AgGa3As2S2 (space group Pmc21) was studied in hybrid DFT (HSE06), where its total spin moment per formula unit equals 0.00 μB. Within r²SCAN+rVV10, Hf12Ta2CdGa4C8Bi4 (space group P2/m) is found to have a total spin moment per formula unit of 0.00 μB. Within DFT-PBEsol, Ta2N (space group P-31m) is found to have a total spin moment per formula unit of 0.00 μB. MnRhGe (space group Pnma) was studied in DFT-PBE, where its total spin moment per formula unit equals 3.64 μB. Within r²SCAN+rVV10, Cs2InAlF6 (space group Fm-3m) is found to have a total spin moment per formula unit of 0.00 μB. Ta2Si (space group I4/mcm) was studied in DFT-PBEsol, where its total spin moment per formula unit equals 0.00 μB. Within PBE+U, Na2La2Cr3O10 (space group Immm) (remark: another spin order may be lower) is found to have a total spin moment per formula unit of 6.00 μB. defect chalcopyrite HgGa2S4 was studied in r²SCAN+rVV10, where its total spin moment per formula unit equals 0.00 μB. MnFe2Pt3 (space group P4/mmm) was studied in hybrid DFT (HSE06) (remark: not the ground state), where its total spin moment per formula unit equals 12.59 μB. Fe2AsTe (space group P63/mmc) was studied in DFT (r2SCAN) (remark: doubtful: it relaxed to a cell whose proportions differ from the given one's by over 8%; another spin order may be lower), where its total spin moment per formula unit equals 6.25 μB. Within DFT (r2SCAN), Au2Sb (space group P-3m1) is found to have a total spin moment per formula unit of 0.00 μB. Li3Sc3C2Cl4 (space group P-3m1) was studied in DFT (r2SCAN), where its total spin moment per formula unit equals 0.00 μB. BaMn2BiAs (space group I4mm) was studied in DFT (r2SCAN), where its total spin moment per formula unit equals 0.00 μB. SiTeS (space group P21/c) was studied in r²SCAN+rVV10, where its total spin moment per formula unit equals 0.00 μB. Within DFT (r2SCAN), Fe3Mn5Pt8 (space group Amm2) (remark: not the ground state) is found to have a total spin moment per formula unit of 32.66 μB. rhombohedral CrCl3 (space group R-3) was studied in DFT (r2SCAN), where its total spin moment per formula unit equals 3.0 μB. Within DFT (r2SCAN), weberite-type Ho3TaO7 (remark: 4f moments left out) is found to have a total spin moment per formula unit of 0.00 μB. BaSrBi (space group P4/nmm) was studied in r²SCAN+rVV10, where its total spin moment per formula unit equals 0.00 μB. Y4Te2Se (space group R-3m) was studied in DFT (r2SCAN) (remark: the magnetic order is undecided), where its total spin moment per formula unit equals 0.1 μB. Ta2Te (space group P4/nmm) was studied in optB86b-vdW, where its total spin moment per formula unit equals 0.00 μB. Ni15CuGe4 (space group P4/mmm) was studied in DFT (r2SCAN), where its total spin moment per formula unit equals 3.44 μB. Within DFT (r2SCAN), SrCo12O19 (space group P63/mmc) is found to have a total spin moment per formula unit of 0.00 μB. Within r²SCAN+rVV10, LaTiSb3 (space group Pbcm) is found to have a total spin moment per formula unit of 0.00 μB. CrTiBr6 (space group P-31c) was studied in r²SCAN+U+rVV10, where its total spin moment per formula unit equals 0.00 μB. Within DFT (r2SCAN), beta-HgCrO4 is found to have a total spin moment per formula unit of 0.00 μB. Within DFT (r2SCAN), Eu2Mo4O15 (space group P-1) is found to have a total spin moment per formula unit of 12.00 μB. Within DFT (r2SCAN), Ca2(O2)Cl2 (space group C2/m) is found to have a total spin moment per formula unit of 0.00 μB. CaRhPdP2 (space group I-4m2) was studied in DFT (r2SCAN), where its total spin moment per formula unit equals 0.00 μB. Sr2SiS4 (space group Pnma) was studied in DFT (r2SCAN), where its total spin moment per formula unit equals 0.00 μB. Within DFT (r2SCAN), FeNi3 (space group I4/mmm) is found to have a total spin moment per formula unit of 5.1 μB. Hf26Ta4W2C19N13 (space group P4/mmm) was studied in DFT (r2SCAN), where its total spin moment per formula unit equals 0.00 μB. TiIrO3 (space group R-3m) was studied in v2-sregTM (remark: another spin order may be lower), where its total spin moment per formula unit equals 0.84 μB.